Computed values

When olivine Mn2GeS4 is calculated with r²SCAN+rVV10, the maximal altermagnetic spin-splitting energy is 0.17 eV, the mean altermagnetic spin-splitting energy ⟨ΔE⟩ is 0.022 eV and the altermagnetic (AM) stabilisation energy ΔE = min(E_non-AM) − min(EAM) is 7.2 meV per magnetic atom.